Computed values

Crystal & Symmetry & System & Method & Result \\
\hline
molybdenum diselenide (0001) grown on cesium auride (110) & - & - & r2SCAN+rVV10 with HSE06 band edges & valence offset (film less substrate) -1.05 eV; conduction offset (film less substrate) -0.716 eV \\
monoclinic BaIn$_2$O$_{14}$P$_4$ & C2/c, #15 & mobile electrons & HSE06 with spin–orbit coupling & Seebeck coefficient at 600 K (doping 1e+18 per cm³) -494 μV/K; Seebeck coefficient at 600 K (doping 1e+19 per cm³) -299 μV/K; Seebeck coefficient at 600 K (doping 1e+20 per cm³) -125 μV/K \\